Q: What does r2SCAN+U give for LaNiPoO6 [C2]?
A: The effective density of valence states at 300 K is 1.7e+20 per cm³, the distance to the next valence band of its spin is 0.69 eV and the distance to the valence top of the other spin is 0.61 eV.